Q: What does PBEsol give for NiBaSi (#129)?
A: The volume of the unit cell is 154.6 Å³ and the number of formula units Z is 2.

Task: estimate the HSE06 result for Ga2AsTe (P63/mmc).
Answer: volume of the unit cell (Z = 2) 173.8 Å³

Task: estimate the PBEsol result for NbPb2LaO6 (#123).
Answer: volume of the unit cell (10 atoms) 162.7 Å³

Q: What does PBEsol give for stannite SnHgCu2Se4?
A: The volume of the unit cell (Z = 2) is 388.2 Å³.

Q: What does PET-MAD-S 1.6 (machine-learned potential) give for PtAu3Bi2Sn2 (P3m1)?
A: The volume of the unit cell is 190.2 Å³ and the number of atoms in the cell is 8.

Q: What does r²SCAN+rVV10 give for SnZn2SiN4 (#14)?
A: The volume of the unit cell is 384.6 Å³ and the number of formula units Z is 4.

Q: What does r²SCAN+U give for GaTi3O6 (P-1)?
A: The volume of the unit cell (40 atoms) is 460.4 Å³.

Task: estimate the PBE result for Ga7InPAs7 (#8).
Answer: volume of the unit cell 770.2 Å³ and number of formula units Z 2

Task: estimate the PBEsol result for Zn4CaO5 (#12).
Answer: volume of the unit cell (Z = 2) 208.3 Å³

Task: estimate the PBEsol result for Chevrel-phase Mo6LiSe8.
Answer: volume of the unit cell (hexagonal axes) 883.3 Å³ and number of atoms in the cell 45

Q: What does r2SCAN give for In2ZnCu2Se2S3 (#8)?
A: The volume of the unit cell is 443.5 Å³ and the number of formula units Z is 2.

Q: What does PBEsol give for AlScN2 (#156)?
A: The volume of the unit cell is 98.15 Å³ and the number of formula units Z is 2.

Q: What does r2SCAN give for Mg3Th3Er2 (#229)?
A: The volume of the unit cell is 942.7 Å³ and the number of formula units Z is 4.

Task: estimate the r2SCAN result for RuAgF7 (#14).
Answer: volume of the unit cell 516.6 Å³, number of formula units Z 4 and volume per atom 14.35 Å³

Task: estimate the r2SCAN result for La8Te11S (#5).
Answer: volume of the unit cell 1635 Å³ and number of formula units Z 2

Q: What does SevenNet-0 (machine-learned potential) give for Ti2NbBa3O9 (#123)?
A: The volume of the unit cell (15 atoms) is 203.9 Å³.

Q: What does r2SCAN give for Sr4O3 (#215)?
A: The volume of the unit cell (7 atoms) is 185.9 Å³ and the volume per atom is 26.56 Å³.

Task: estimate the r2SCAN result for Sn2Ge2S6SeTe (#8).
Answer: volume of the unit cell 559.2 Å³ and number of atoms in the cell 24

Q: What does SevenNet-l3i5+D3(BJ) (machine-learned potential) give for Sn4S7Se (#8)?
A: The volume of the unit cell is 553.8 Å³ and the number of atoms in the cell is 24.

Task: estimate the PBE result for Co3Li2SbO8 (#166).
Answer: volume of the unit cell (hexagonal axes, 42 atoms) 422.8 Å³

Q: What does SevenNet-l3i5 (machine-learned potential) give for Föppl-structure LiO?
A: The volume of the unit cell (8 atoms) is 67.54 Å³ and the volume per atom is 8.443 Å³.

Q: What does HSE06 give for BaSr3Sb2O (I4mm)?
A: The volume of the unit cell (14 atoms) is 448.0 Å³ and the volume per atom is 32.00 Å³.

Q: What does PET-MAD-S 1.6 (machine-learned potential) give for InSbF6 (C2/m)?
A: The volume of the unit cell (16 atoms) is 279.3 Å³ and the volume per atom is 17.46 Å³.

Task: estimate the PBEsol result for PbCs2Te3 (#63).
Answer: volume of the unit cell (Z = 4) 1067 Å³ and volume per atom 44.44 Å³